VS3O9 in Cc by r2SCAN+U -> G 12.1 GPa, modulus of elasticity 32.3 GPa, Poisson coefficient 0.33, calculated density 2.69 g/cm^3, bulk modulus 23.6 GPa, universal anisotropy index A^U 4.2